Simulation summary

Within DFT-r2SCAN, Ga₄Rh₂Zr₃ in P6̄ is found to have a nearest-neighbour Rh–Ga distance of 2.57 Å, a Ga–Ga nearest-neighbor distance of 2.62 Å and a nearest-neighbour Zr–Rh distance of 2.78 Å. Ba₄KOSb₃ in I4/mcm was studied in HSE06 + spin-orbit coupling, where its undoped Seebeck coefficient at 900 K in the density-of-states scattering model equals -786 uV/K. K₃Os(SO₂)(CN)₄·H₂O in P1̄ was studied in r²SCAN+rVV10, where its V_zz(S) equals 7.54 ×10²¹ V/m², its sulfur electric field gradient (EFG) asymmetry parameter equals 0.31, its S NQCC (absolute value) equals 12.7 MHz and its position of the highest-frequency peak in the sulfur NQR spectrum equals 6.43 MHz. Sr2RhAs in Amm2 was studied in r²SCAN+rVV10, where its real part of the dielectric function at 633 nm equals 3.5 and its imaginary relative permittivity (2nk) at 633 nm equals 18.